{"formula": "Zr12In3Sb", "sg": "Pmmm", "xc": "r2SCAN", "volume of the unit cell [Å³]": 358.7, "number of formula units Z": 1}
{"formula": "Hf3Ge2", "sg": "P4/mbm", "xc": "vdW-DF3-opt2", "unit cell volume (10 atoms) [Å³]": 185.5}
{"formula": "CsCl-type rubidium bromide", "sg": "Pm-3m", "xc": "TPSS", "conventional cell volume (Z = 1) [Å³]": 73.94}
{"formula": "C16H13NO3S2", "sg": "P21", "xc": "r²SCAN+rVV10", "unit cell volume [Å³]": 692.3, "number of atoms in the cell": 70, "volume per atom [Å³]": 9.890}
{"formula": "GaB3N2P2", "sg": "P3m1", "xc": "GFN1-xTB (tight binding)", "unit cell volume [Å³]": 109.7, "number of atoms in the cell": 8}
{"formula": "TaNb3Bi4", "sg": "C2", "xc": "PBEsol", "unit cell volume [Å³]": 358.8, "number of formula units Z": 2}
{"formula": "α-copper thiocyanate", "xc": "RPBE", "conventional cell volume [Å³]": 572.5, "number of formula units Z": 8, "volume per atom [Å³]": 17.89}
{"formula": "GaAl2As3", "sg": "P3m1", "xc": "PBEsol", "cell volume (Z = 1) [Å³]": 137.2, "volume per atom [Å³]": 22.86}
{"formula": "Li2NiO3", "sg": "Fddd", "xc": "r²SCAN+U", "conventional cell volume (96 atoms) [Å³]": 753.6, "volume per atom [Å³]": 7.850}
{"formula": "Cd7S2Te5", "sg": "R3m", "xc": "r²SCAN+rVV10", "unit cell volume (hexagonal axes, 42 atoms) [Å³]": 1331}
{"formula": "BaPbTi2O6", "sg": "P4mm", "xc": "PBEsol", "unit cell volume [Å³]": 124.1, "number of atoms in the cell": 10}
{"formula": "W4SeTe7", "sg": "P3m1", "xc": "LDA", "unit cell volume [Å³]": 285.2, "number of atoms in the cell": 12, "volume per atom [Å³]": 23.76}
{"formula": "NiAu2Cu5", "sg": "Pmmm", "xc": "PBEsol", "conventional cell volume [Å³]": 102.4, "number of atoms in the cell": 8, "volume per atom [Å³]": 12.80}
{"formula": "LaHgHfP3", "sg": "P21/m", "xc": "PBEsol", "volume of the conventional unit cell [Å³]": 247.3, "number of formula units Z": 2}
{"formula": "Rb2KNpS4", "sg": "P2/m", "xc": "r²SCAN+rVV10", "unit cell volume [Å³]": 236.6, "number of atoms in the cell": 8, "volume per atom [Å³]": 29.58}
{"formula": "Zr5ScSn2", "sg": "I4/mmm", "xc": "rMS-RPBEl", "conventional cell volume [Å³]": 356.2, "number of formula units Z": 2}
{"formula": "Ca2RhN2", "sg": "I4/mmm", "xc": "r2SCAN", "volume of the conventional unit cell (Z = 2) [Å³]": 158.3}
{"formula": "LiInF4", "sg": "Pbcn", "xc": "r²SCAN+rVV10", "unit-cell volume [Å³]": 272.4, "number of atoms in the cell": 24}
{"formula": "Ti2O3", "sg": "Immm", "xc": "r2SCAN", "cell volume V (10 atoms) [Å³]": 105.1}
{"formula": "LuCrF6", "sg": "R-3", "xc": "r²SCAN+U", "unit cell volume (hexagonal axes) [Å³]": 249.4, "number of atoms in the cell": 24}
{"formula": "arsenopyrite-type FeAsTe", "xc": "r2SCAN", "cell volume V [Å³]": 215.0, "number of formula units Z": 4}
{"formula": "La6Ru2Sn", "sg": "C2/m", "xc": "r2SCAN", "cell volume [Å³]": 530.1, "number of atoms in the cell": 18}
{"formula": "Sr4Ag4AsPBi2", "sg": "P3m1", "xc": "PET-MAD-S 1.6 (machine-learned potential)", "unit cell volume [Å³]": 325.7, "number of formula units Z": 1, "volume per atom [Å³]": 27.14}
{"formula": "cubic perovskite barium titanium oxide", "xc": "PBE", "conventional cell volume [Å³]": 64.85, "number of formula units Z": 1}
{"formula": "cuprous cyanide (CuCN)", "sg": "P6mm", "xc": "PBEsol+D3(BJ)", "conventional cell volume [Å³]": 40.45, "number of atoms in the cell": 3}
{"formula": "Mn8Cu3Ga5", "sg": "P4/mmm", "xc": "r2SCAN", "conventional cell volume [Å³]": 220.3, "number of formula units Z": 1, "volume per atom [Å³]": 13.77}
{"formula": "Fe3Co3Al4Si2", "sg": "Imm2", "xc": "PBEsol", "unit cell volume (Z = 2) [Å³]": 260.2, "volume per atom [Å³]": 10.84}
{"formula": "InGeTe3", "sg": "P-31m", "xc": "r²SCAN+rVV10", "unit cell volume [Å³]": 319.0, "number of atoms in the cell": 10}
{"formula": "Zr2VN3", "sg": "P-3m1", "xc": "PET-OMat-S (machine-learned potential)", "cell volume [Å³]": 66.42, "number of formula units Z": 1}
{"formula": "Ta2VC3", "sg": "P-3m1", "xc": "r2SCAN", "cell volume (Z = 1) [Å³]": 62.82}
{"formula": "ScFe2CoC", "sg": "P4/mmm", "xc": "r2SCAN", "unit-cell volume [Å³]": 59.40, "number of atoms in the cell": 5}
{"formula": "CuCo2Ni", "sg": "I4/mmm", "xc": "SevenNet-l3i5 (machine-learned potential)", "cell volume [Å³]": 88.82, "number of formula units Z": 2}